First-principles data

[r²SCAN+rVV10] Cl6 Li1 Pa1 (C2/m, #12): E_hull = 0.0 meV atom⁻¹, E_coh per atom = 4.21 eV per atom, density ρ = 3.56 g/cm3, ΔE_f with SOC = -2.173 eV per atom